Calculated properties

Compound, Symmetry, Theory, Real part of the relative permittivity at 633 nm, ε″(633 nm)
TiVGaC, P-6m2, r2SCAN, 5.7, 19
Zr2NiAl5, Pbam, r2SCAN, 4.7, 21